Computed values

| Formula | Symmetry | Functional | Result |
|---|---|---|---|
| Ge<sub>2</sub>S<sub>3</sub>I<sub>2</sub> | P-3 | r2SCAN+rVV10 | occupied I 5p band center relative to the valence band maximum -1.31 eV |
| Cs<sub>3</sub>SrSn<sub>2</sub>Br<sub>9</sub> | P-3m1 | r2SCAN+rVV10 | occupied Br 4p band center relative to the valence band maximum -2.87 eV |
| RbAgIBr6 | Imm2 | r2SCAN+rVV10 | occupied Br 4p band center relative to the valence band maximum -2.04 eV |
| Cs2KLuAs2 | Ibam | r2SCAN+rVV10 | occupied Lu 4f band center relative to the valence band maximum -4.32 eV; number of electrons in occupied 4s states per As atom 1.7; occupied As 4s band center relative to the valence band maximum -9.09 eV; number of electrons in occupied 4p states per As atom 4.5; occupied As 4p band center relative to the valence band maximum -0.98 eV |
| Cs<sub>3</sub>SbSe<sub>4</sub> | Pnma | r2SCAN+rVV10 | occupied Se 4p band center relative to the valence band maximum -1.01 eV |
| Tl<sub>2</sub>AgSbSe<sub>4</sub> | C2 | r2SCAN+rVV10 | occupied Sb 5s band center relative to the valence band maximum -10.71 eV; number of electrons in occupied 5p states per Sb atom 2.6; number of electrons in occupied 4p states per Se atom 4.5; occupied Se 4p band center relative to the valence band maximum -2.61 eV |
| CuCoHfS<sub>4</sub> | Imma | r2SCAN meta-GGA | occupied S 3p band center relative to the valence band maximum -3.77 eV |
| Rb4CaU3S12 | Im-3m | r2SCAN+rVV10 | occupied S 3p band center relative to the valence band maximum -2.07 eV |